formula & symmetry & functional & result \\
\hline
CoNi2B3 & Amm2 & BLYP & conventional cell volume 201.0 Å³; number of atoms in the cell 24 \\
cubic Laves phase LaAl2 & Fd-3m & DFT (LDA) & volume of the conventional unit cell (24 atoms) 514.0 Å³ \\
monoclinic Bi3SbO2S4 & Cm, #8 & SevenNet-l3i5 (machine-learned potential) & cell volume V 475.2 Å³; number of atoms in the cell 20; volume per atom 23.76 Å³ \\
CuPt-ordered In2PAs & R3m & PW91 & unit cell volume (hexagonal axes, 12 atoms) 333.7 Å³ \\
rhombohedral SbAgF4 & R-3m, #166 & optB88-vdW & unit-cell volume (hexagonal axes, Z = 3) 280.0 Å³; volume per atom 15.55 Å³ \\
hexagonal SrCuSi & P63/mmc, #194 & r²SCAN+rVV10 & unit cell volume 134.2 Å³; number of formula units Z 2 \\
monoclinic AuTe2S & Cm, #8 & PET-MAD-S 1.6 (machine-learned potential) & unit cell volume (8 atoms) 213.6 Å³ \\
orthorhombic PtRh3 & Cmmm, #65 & DFT-PBEsol & cell volume (Z = 2) 111.0 Å³ \\
orthorhombic MoCu & Pmma, #51 & PET-OMAD-S (machine-learned potential) & volume of the unit cell 53.63 Å³; number of formula units Z 2; volume per atom 13.41 Å³ \\
InGaAlN3 & Cmc21 & DFT-PBEsol & volume of the conventional unit cell 295.1 Å³; number of formula units Z 4; volume per atom 12.29 Å³ \\
orthorhombic ZrTiSi4 & F222, #22 & MACE-MPA-0 (machine-learned potential) & volume of the conventional unit cell (24 atoms) 366.1 Å³ \\
BaMgAu2Zn & C2 & DFT-PBEsol & unit-cell volume 700.0 Å³; number of formula units Z 6 \\
tetragonal Ca2SeO & P4/mmm, #123 & DFT-PBEsol & conventional cell volume 80.99 Å³; number of formula units Z 1 \\
orthorhombic HgMg2ZnS2Se2 & Amm2, #38 & DFT-PBEsol & volume of the unit cell 384.5 Å³; number of formula units Z 2 \\
monoclinic Y5Ga3 & C2/m, #12 & DFT-r2SCAN & conventional cell volume 839.4 Å³; number of formula units Z 4 \\
alpha-cobalt sulfate & - & DFT-r2SCAN & volume of the conventional unit cell 266.2 Å³; number of atoms in the cell 24; volume per atom 11.09 Å³ \\
Na2IrO3 & C2/m & DFT-r2SCAN & unit-cell volume (24 atoms) 270.2 Å³ \\
orthorhombic PbHgS2 & Pmc21, #26 & PET-OMat-S (machine-learned potential) & cell volume 247.2 Å³; number of atoms in the cell 8 \\
In4Se3S2 & C2/m & DFT-r2SCAN & unit cell volume (Z = 2) 446.6 Å³ \\
Li3AgTe4 & Pnma & r²SCAN+rVV10 & conventional cell volume 832.0 Å³; number of formula units Z 4 \\
monoclinic ScCu3In2O6 & C2/m, #12 & PET-OMat-S (machine-learned potential) & cell volume V (Z = 2) 333.1 Å³; volume per atom 13.88 Å³ \\
cubic SrAlO3 & Pm-3m, #221 & DFT-r2SCAN & unit cell volume (Z = 1) 54.75 Å³ \\
monoclinic Sr3Nb2S7 & C2/m, #12 & DFT-PBEsol & unit cell volume 550.9 Å³; number of atoms in the cell 24 \\
BeCdHgTe3 & Cm & DFT-PBEsol & unit cell volume 356.4 Å³; number of atoms in the cell 12 \\